a-Si-H (12 at.% H, balance Si, 2.099 g/cc) was studied in r²SCAN+rVV10 (remark: a learned potential made the glass), where its calculated pressure equals -0.6 GPa.
a-Si-H (27 at.% H, balance Si, 1.958 g/cc) was studied in r²SCAN+rVV10 (remark: a learned potential made the glass), where its calculated pressure equals 1.1 GPa.